Calculated properties

Within LAK, Ba2SiO4 in P21/m, No. 11 ((100) in-plane biaxial strain of -3.6%) is found to have an energy relative to the unstrained cell of 13.78 meV/atom and a mean in-plane stress, positive in tension of -3.258 GPa.
Within HSE06, amorphous silicon scandium titanium oxide (Si0.7Sc0.2Ti0.1O1.9) (remark: a learned potential made the glass) is found to have a calculated gap with tail states of 4.564 eV.
The (001) surface of Mg2GeSi2O8 in C2/m (15.2 Å film) was studied in MS1, where its surface electron affinity equals 3.69 eV.
Within r²SCAN, CsHgAlF6 in Imma, No. 74 is found to have an elastic constant (C11) of 63.1 GPa, an elastic constant (C12) of 25.7 GPa, an elastic constant (C13) of 30.3 GPa, an elastic constant (C22) of 98.9 GPa, an elastic constant (C23) of 22.2 GPa and an elastic constant (C33) of 67.1 GPa.
CsKSbH in P3m1 was studied in BEEF-vdW, where its mean electron effective mass equals 0.25 m_e.
Within r²SCAN, Bi3O4F in C2, No. 5 is found to have a nearest neighbours (Bi–O) of 2.08 Å and a nearest neighbours (Bi–F) of 2.51 Å.
Sr3Pt8Ag in R3m, No. 160 was studied in r²SCAN, where its mean Bader basin volume (Sr) equals 16.2 Å³, its mean Bader basin volume (Pt) equals 20.4 Å³ and its mean Bader basin volume (Ag) equals 18.6 Å³.
Zn2NiSeO6 in C2/c, No. 15 (temperature: 300 K) was studied in r2SCAN+U, where its lattice thermal conductivity (a) equals 8.9 W/(m K), its lattice thermal conductivity (b) equals 12 W/(m K) and its lattice thermal conductivity (c) equals 13 W/(m K).
YMg2Au8 in C2/m, No. 12 was studied in r²SCAN, where its unscreened plasma energy of free electrons equals 5.14 eV, its least unscreened plasma energy over polarisations equals 5.03 eV, its plasmonic quality −ε1/ε2 at 633 nm equals 0.77, its sunlight absorbed by an opaque piece equals 31 %, its daylight through a 10 nm film equals 26 % and its width of hyperbolic range equals 0.00 eV.
RbZn2In2F7 in R32, No. 155 was studied in r2SCAN shifted to the HSE06 gap, where its refractive index at 589 nm (across c) equals 2.00 and its refractive index at 589 nm (along c) equals 1.69.
The Va_B defect in Bi3(TeO6)(BO3) in P63, No. 173 was studied in r2SCAN with HSE06 band edges, where its unpaired electrons (charge +2) equals 1, its unpaired electrons (charge +1) equals 0.00, its unpaired electrons (charge -1) equals 0.00 and its unpaired electrons (charge -3) equals 0.00.
Within r²SCAN, NbPt6Cu in P4/mmm, No. 123 is found to have a field gradient Vzz (Nb) of -0.55 ×10²¹ V/m², a field gradient's asymmetry (Nb) of 0.00, a quadrupole coupling size (Nb) of 4.25 MHz, a highest NQR line (Nb) of 0.708 MHz, a field gradient Vzz (Cu) of 2.03 ×10²¹ V/m² and a field gradient's asymmetry (Cu) of 0.00.